DFT results

formula  space group  functional  remark  result
hexagonal Zr3MnAl3Si2  P-62m  r2SCAN+rVV10  -  cell volume V (9 atoms) 148.8 Å³; volume per atom 16.54 Å³
CaTaO2N  Pmc21  SCAN  -  cell volume V (Z = 4) 243.8 Å³; volume per atom 12.19 Å³
rhombohedral Y6WO12  R-3  DFT-HSE06  -  cell volume V (hexagonal axes) 765.4 Å³; number of atoms in the cell 57; volume per atom 13.43 Å³
orthorhombic sulfur dioxide  Aea2  optB86b-vdW  -  cell volume V (12 atoms) 211.1 Å³; volume per atom 17.59 Å³
trigonal W3NbAl2N2  P3m1  DFT-PBEsol  -  cell volume V 103.3 Å³; number of atoms in the cell 8; volume per atom 12.92 Å³
Li6MnCl8  Fm-3m  DFT (LDA)  -  cell volume V 994.5 Å³; number of atoms in the cell 60; volume per atom 16.58 Å³
CrNi5  F-43m  SevenNet-0 (machine-learned potential)  not the ground state  cell volume V (Z = 4) 277.5 Å³
tetragonal Au2Cu2SnSb  I4mm  r2SCAN+D3(BJ)-ATM+SOC  -  cell volume V 217.1 Å³; number of formula units Z 2; volume per atom 18.09 Å³
Fe2CoGa  F-43m  LAK  -  cell volume V (Z = 4) 202.6 Å³
3R delafossite YCuO2  -  SG4  -  cell volume V (hexagonal axes) 180.9 Å³; number of atoms in the cell 12
SrCaIr2Fe2Ge4  C222  DFT-r2SCAN  -  cell volume V 364.3 Å³; number of formula units Z 2
Na2Au2PbGe  Cm  PET-OMAD-S (machine-learned potential)  -  cell volume V 267.8 Å³; number of formula units Z 2